Simulation summary

According to r²SCAN+rVV10, CdNi2AuN (P4/mmm) has a unit cell volume of 65.49 Å³ and a number of atoms in the cell of 5.
At the MS0 level, Al2B2N2SbAs (Cm) shows a volume of the conventional unit cell (16 atoms) of 214.6 Å³.
At the PBE+D3(BJ) level, V2S2SeTe (P3m1, no. 156) shows a conventional cell volume of 111.8 Å³ and a number of formula units Z of 1.
According to PET-MAD-S 1.6 (machine-learned potential), MgZrPd2 (P63/mmc, no. 194) has a unit cell volume of 142.2 Å³ and a number of atoms in the cell of 8.
At the PET-OMat-S (machine-learned potential) level, NaAsS2 (R-3m, no. 166) shows a unit-cell volume (hexagonal axes, 12 atoms) of 246.9 Å³.
According to r²SCAN, Y2ScRh3Ni6 (C2/m, no. 12) has a unit cell volume (24 atoms) of 344.9 Å³.
At the MS2 level, Si7C (P-43m, no. 215) shows a unit-cell volume (8 atoms) of 138.0 Å³.
At the HSE06 level, cubic perovskite BaNbO3 (Pm-3m, no. 221) shows a unit cell volume of 67.88 Å³, a number of atoms in the cell of 5 and a volume per atom of 13.58 Å³.
At the PBEsol+D3 level, CaGaH5 (F-43m, no. 216) shows a volume of the unit cell of 254.5 Å³ and a number of formula units Z of 4.
According to PBE, Na2LiBr3 (Cmc21, no. 36) has a conventional cell volume of 651.4 Å³ and a number of formula units Z of 4.
At the r²SCAN+D3 level, MnGeP2 (I-42d) (remark: D3 may have made this false) shows a unit cell volume (16 atoms) of 323.4 Å³ and a volume per atom of 20.21 Å³.
According to EAM (force field), hexagonal close-packed Al has a unit cell volume of 34.11 Å³, a number of atoms in the cell of 2 and a volume per atom of 17.06 Å³.
According to PET-OMAD-S (machine-learned potential), MgLaCuGa2 (I-4m2, no. 119) has a volume of the unit cell (10 atoms) of 197.7 Å³ and a volume per atom of 19.77 Å³.
According to PBEsol, Pb2SSe (R-3m, no. 166) has a unit-cell volume (hexagonal axes) of 324.2 Å³ and a number of formula units Z of 3.
At the PBE level, Cs2SnBrI5 (I4mm, no. 107) shows a cell volume of 851.0 Å³ and a number of formula units Z of 2.
At the r²SCAN level, MgCoGa (Pnma, no. 62) shows a cell volume (Z = 4) of 184.2 Å³.
At the r²SCAN level, LuAlF6 (R-3, no. 148) shows a cell volume V (hexagonal axes, Z = 3) of 338.2 Å³.
At the r²SCAN level, PdBr2 (R-3m, no. 166) shows a unit cell volume (hexagonal axes, 9 atoms) of 239.2 Å³.
According to PET-OMAD-S+D3(BJ) (machine-learned potential), In2AlGaSe4 (Cm) (remark: doubtful: it relaxed to a cell whose proportions differ from the given one's by over 8%) has a unit cell volume of 379.5 Å³, a number of formula units Z of 2 and a volume per atom of 23.72 Å³.
At the LDA level, Hf3ZrC4 (Pm-3m, no. 221) shows a unit cell volume of 96.84 Å³, a number of formula units Z of 1 and a volume per atom of 12.10 Å³.
At the PET-OMat-S (machine-learned potential) level, Cd12Se9Te2S (Cm, no. 8) shows a cell volume of 1467 Å³ and a number of formula units Z of 2.
At the PET-MAD-S 1.6 (machine-learned potential) level, RaIrNiSe6 (P-6m2, no. 187) (remark: doubtful: it relaxed to a cell whose proportions differ from the given one's by over 8%) shows a cell volume (Z = 1) of 234.4 Å³.
At the r²SCAN level, CaAl2Te4 (P4/nbm) shows a unit cell volume (Z = 2) of 448.8 Å³.
According to r²SCAN, w-InN has a unit cell volume (4 atoms) of 62.55 Å³.